First-principles data

Within WC, TiHf2VO8 [C222] (remark: another spin order may be lower) is found to have a total magnetic moment of 1.00 μB per formula unit.